First-principles data

formula & symmetry & functional & remark & result \\
\hline
C$_{8}$H$_{7}$N$_{3}$O$_{3}$ & Cc & HSE06 & - & calculated direct band gap 2.75 eV; calculated electronic band gap E$_{g}$ with SOC included 2.72 eV \\
RbY2CuS4 & Cmcm & r2SCAN & - & Fröhlich polaron constant α of conduction electrons 1.76; conduction-band polaron binding energy 63 meV; conduction-band polaron mass 1.0 m0; dimensionless Fröhlich hole–phonon coupling constant 2.01; hole polaron binding energy 72 meV; polaron mass for holes 1.4 m0 \\
monazite-type BiPO$_{4}$ & P2$_{1}$/c & r2SCAN & - & highest lattice vibrational frequency 1154 cm⁻¹; highest longitudinal-optic mode frequency at the Brillouin zone centre 1154 cm⁻¹; phonon band center 442 cm⁻¹; first-moment Debye temperature 848 K; width of the widest forbidden frequency range between phonon bands 277 cm⁻¹; zero-point energy 82.2 meV atom⁻¹ \\
potassium ruthenium oxide (KRuO$_{3}$) & R-3m & PBEsol & - & lowest ω$_{opt}$(Γ) (< 0 if imaginary) -57.74 cm⁻¹ \\
InAl$_{2}$GaAs$_{2}$Bi$_{2}$ & Cm & PET-MAD-S 1.6 (machine-learned potential) & - & cell volume per atom 28.6 Å³/atom \\
V-Mo-Al compound V$_{4}$Mo$_{2}$Al$_{3}$ & C2/m & r2SCAN & - & PDOS(E$_{F}$) of vanadium 3d orbitals per eV per atom of V 1.02; PDOS(E$_{F}$) of molybdenum 4d orbitals per eV per atom of Mo 0.95; PDOS(E$_{F}$) of aluminum 3p orbitals per eV per atom of Al 0.15 \\
samarium osmium boride (SmOs$_{2}$B$_{2}$) & Fddd & r2SCAN & - & V$_{zz}$(B) -1.38 ×10²¹ V/m²; asymmetry parameter of the electric field gradient at B 0.63; B quadrupolar coupling magnitude 1.35 MHz; highest B NQR frequency 0.719 MHz \\
K1 O12 P3 Zn4 & Pccn & r2SCAN & - & per-atom electron population of the occupied K(3p) states 6.0; barycentre of the filled part of the K 3p band referenced to the valence band edge E$_{v}$ -10.57 eV; per-atom electron population of the occupied Zn(3d) states 9.9; barycentre of the filled part of the Zn 3d band referenced to the valence band edge E$_{v}$ -4.11 eV; per-atom electron population of the occupied P(3p) states 1.0; barycentre of the filled part of the P 3p band referenced to the valence band edge E$_{v}$ -5.14 eV \\
C$_{12}$H$_{26}$S$_{2}$ & P-1 & r²SCAN+rVV10 & - & energy above hull (E$_{hull}$) 40 meV atom⁻¹; cohesive energy 4.15 eV/atom; crystallographic density D$_{x}$ 1.23 g/cm3 \\
palladium iridium telluride (PdIrTe$_{6}$) & R-3 & r²SCAN+rVV10 & - & interband part of Im ε(ω) at a photon energy of 3 eV 14; interband part of Im ε(ω) at a photon energy of 5 eV 5.2 \\
hexagonal Y(OH)3 & P63/m & r2SCAN & - & effective hole mass parallel to the ab plane 2.3 m0; effective mass of holes in the c direction 0.71 m0 \\
NaAgMgSnS4 & I-4 & PBEsol+D3 & - & calculated direct gap E$_{g}$,dir 1.173 eV \\
Ba-Rh-In compound Ba$_{3}$Rh$_{4}$In$_{4}$ & I-43m & r2SCAN & - & per-atom electron population of the occupied In(5p) states 2.3; E$_{F}$-referenced center of mass of the occupied In 5p partial DOS -2.04 eV \\
Mg-In compound Mg$_{7}$In$_{6}$ & R-3m & r2SCAN & - & mean net atomic charge of Mg from Bader analysis 1.27 e; mean net atomic charge of In from Bader analysis -1.07 e \\
calcium lanthanum oxide (CaLaO$_{2}$) & Fd-3m & r2SCAN & - & crystallographic density D$_{x}$ 5.67 g/cm3; E$_{compound}$ − E$_{competing}$ phases 89 meV atom⁻¹; cohesive energy 5.98 eV/atom; electronic DOS g(E$_{F}$) 0.29 per eV per atom \\
V-Fe-Ni-Ga compound VFeNiGa & I-4m2 & r2SCAN & - & PDOS(E$_{F}$) of vanadium 3d orbitals per eV per atom of V 1.08; PDOS(E$_{F}$) of iron 3d orbitals per eV per atom of Fe 0.35; PDOS(E$_{F}$) of nickel 3d orbitals per eV per atom of Ni 0.82; PDOS(E$_{F}$) of gallium 4s orbitals per eV per atom of Ga 0.011; PDOS(E$_{F}$) of gallium 4p orbitals per eV per atom of Ga 0.17 \\
Pd8InGe2 & Immm & r2SCAN & - & mean ε2 over 800–2500 nm (interband only, no Drude term) 38 \\
Ba-Rh-Zn compound Ba$_{2}$RhZn$_{3}$ & Fmmm & r2SCAN & - & mean net atomic charge of Ba from Bader analysis 1.18 e; mean net atomic charge of Rh from Bader analysis -1.18 e; mean net atomic charge of Zn from Bader analysis -0.39 e \\
yttrium silver silicide (Y$_{3}$Ag$_{2}$Si$_{4}$) & C2/m & r2SCAN & - & worst-axis ρ$_{0λ}$ 29.2 ×10⁻¹⁶ Ω m² \\
actinium scandium chromium oxide (Ac$_{2}$ScCrO$_{6}$) & P2$_{1}$/c & HSE06 & - & calculated direct band gap 4.80 eV; calculated electronic band gap E$_{g}$ with SOC included 4.79 eV \\
Hg2Ge2Bi3As & C2 & N12 & - & cell volume per atom 31.5 Å³/atom \\
Y-Pd-In-Ga compound Y$_{2}$Pd$_{4}$InGa$_{3}$ & P-4m2 & r2SCAN & - & interband part of Im ε(ω) at a photon energy of 3 eV 8.3; interband part of Im ε(ω) at a photon energy of 5 eV 6.1 \\
Nb-V-W compound NbVW & Cmme & r2SCAN & - & PDOS(E$_{F}$) of niobium 4d orbitals per eV per atom of Nb 0.75; PDOS(E$_{F}$) of vanadium 3d orbitals per eV per atom of V 1.10; PDOS(E$_{F}$) of tungsten 5d orbitals per eV per atom of W 0.53 \\
Ca$_{2}$SSe & P-4m2 & GW (G0W0 from PBE) & - & calculated band gap 4.53 eV \\
In$_{3}$SbTe$_{2}$ & I4/mmm & r²SCAN+rVV10 & - & density of states at the Fermi level 0.29 per eV per atom \\
scandium selenide (ScSe$_{3}$) & Cmcm & LAK & - & density of electronic states g(E) within roughly 0.2 eV on either side of the Fermi level 0.147 states/eV per atom \\
Zr-Cu-In compound Zr$_{2}$Cu$_{2}$In & Cmmm & r2SCAN & - & cell volume per atom 18.1 Å³/atom \\
Rh2NbGa & I4/mmm & r2SCAN & - & crystallographic density D$_{x}$ 10.39 g/cm3; E$_{compound}$ − E$_{competing}$ phases -34 meV atom⁻¹; cohesive energy 5.71 eV/atom; electronic DOS g(E$_{F}$) 0.35 per eV per atom \\
Sr-Pt-In compound Sr$_{3}$Pt$_{4}$In$_{4}$ & Immm & r2SCAN & - & ω$_{p}$ 3.85 eV; v$_{F}$,rms 5.71 ×10⁵ m/s; ρ$_{0λ}$ product 20.0 ×10⁻¹⁶ Ω m²; lowest Drude plasma frequency 3.29 eV; largest intraband plasma frequency 4.37 eV; ρ × λ (best axis) 14.8 ×10⁻¹⁶ Ω m² \\
PdSbSe4 & C2/m & r²SCAN+rVV10 & metallic, and in good metals electrons carry most of the heat & ratio of bulk modulus to shear modulus 3.00; longitudinal wave velocity 3.00 km/s; shear wave velocity 1.44 km/s; average sound speed v$_{avg}$ 1.62 km/s; Debye temperature (Θ$_{D}$) 168 K; minimum lattice thermal conductivity κ$_{min}$ 0.40 W m-1 K-1 \\
wulfenite (PbMoO4) & I41/a & HSE06 & - & calculated band gap 3.74 eV \\
amorphous Al77Si23 oxide & - & r2SCAN & a learned potential made the glass & static dielectric constant 7.321 \\